Au6In in R-3 / r2SCAN / hull distance: 66 meV atom⁻¹ / atomization energy per atom: 3.29 eV per atom / electronic density of states at the Fermi level N(E_F): 0.31 per eV per atom / bare linear specific-heat coefficient γ_b: 5.04 mJ/(mol K²) / crystal density: 16.88 g/cm^3 / ΔH_f (incl. SOC): -0.012 eV per atom
Ca5Ag2In in I4/mcm, tetragonal / r2SCAN / hull distance: 0.0 meV atom⁻¹ / atomization energy per atom: 2.68 eV per atom / electronic density of states at the Fermi level N(E_F): 0.57 per eV per atom / bare linear specific-heat coefficient γ_b: 10.72 mJ/(mol K²) / crystal density: 3.63 g/cm^3
La2Au2As3 in C2/m, monoclinic / r2SCAN / hull distance: 21 meV atom⁻¹ / atomization energy per atom: 4.37 eV per atom / electronic density of states at the Fermi level N(E_F): 0.02 per eV per atom / bare linear specific-heat coefficient γ_b: 0.42 mJ/(mol K²) / crystal density: 8.80 g/cm^3 / ΔH_f (incl. SOC): -1.046 eV per atom
Zr6MnRu5 in Immm, orthorhombic / r2SCAN / hull distance: 31 meV atom⁻¹ / atomization energy per atom: 6.33 eV per atom / electronic density of states at the Fermi level N(E_F): 0.26 per eV per atom / bare linear specific-heat coefficient γ_b: 7.4 mJ/(mol K²) / crystal density: 8.95 g/cm^3
Ca3Y3MnS8 in R-3m / r2SCAN / hull distance: 53 meV atom⁻¹ / atomization energy per atom: 5.24 eV per atom / electronic density of states at the Fermi level N(E_F): 0.20 per eV per atom / bare linear specific-heat coefficient γ_b: 6.9 mJ/(mol K²) / crystal density: 3.36 g/cm^3
Y2Ir3Pd2B4 in Fmmm, orthorhombic / r2SCAN / hull distance: 81 meV atom⁻¹ / atomization energy per atom: 6.39 eV per atom / electronic density of states at the Fermi level N(E_F): 0.42 per eV per atom / bare linear specific-heat coefficient γ_b: 11.0 mJ/(mol K²) / crystal density: 10.96 g/cm^3 / ΔH_f (incl. SOC): -0.701 eV per atom
Mg14GaSi in Amm2, orthorhombic / r2SCAN / hull distance: 90 meV atom⁻¹ / atomization energy per atom: 1.95 eV per atom / electronic density of states at the Fermi level N(E_F): 0.37 per eV per atom / bare linear specific-heat coefficient γ_b: 13.8 mJ/(mol K²) / crystal density: 2.13 g/cm^3
YMg2Ir in Cmcm, orthorhombic / r2SCAN / hull distance: 25 meV atom⁻¹ / atomization energy per atom: 4.18 eV per atom / electronic density of states at the Fermi level N(E_F): 0.56 per eV per atom / bare linear specific-heat coefficient γ_b: 5.28 mJ/(mol K²) / crystal density: 6.40 g/cm^3 / ΔH_f (incl. SOC): -0.497 eV per atom
La3Zr7Ir4 in C2/m, monoclinic / r2SCAN / hull distance: 83 meV atom⁻¹ / atomization energy per atom: 6.29 eV per atom / electronic density of states at the Fermi level N(E_F): 0.90 per eV per atom / bare linear specific-heat coefficient γ_b: 29.7 mJ/(mol K²) / crystal density: 9.24 g/cm^3 / ΔH_f (incl. SOC): -0.574 eV per atom
LiCa2Rh2 in Immm / r2SCAN / hull distance: 0.0 meV atom⁻¹ / atomization energy per atom: 3.65 eV per atom / electronic density of states at the Fermi level N(E_F): 0.36 per eV per atom / bare linear specific-heat coefficient γ_b: 4.20 mJ/(mol K²) / crystal density: 4.74 g/cm^3
Ca2MgPt2Ge3 in Cm, monoclinic / r2SCAN / hull distance: 70 meV atom⁻¹ / atomization energy per atom: 4.38 eV per atom / electronic density of states at the Fermi level N(E_F): 0.33 per eV per atom / bare linear specific-heat coefficient γ_b: 6.24 mJ/(mol K²) / crystal density: 7.61 g/cm^3 / ΔH_f (incl. SOC): -0.759 eV per atom
Sc6ZrIn in P4/mmm, tetragonal / r2SCAN / hull distance: 52 meV atom⁻¹ / atomization energy per atom: 4.17 eV per atom / electronic density of states at the Fermi level N(E_F): 0.87 per eV per atom / bare linear specific-heat coefficient γ_b: 16.48 mJ/(mol K²) / crystal density: 4.15 g/cm^3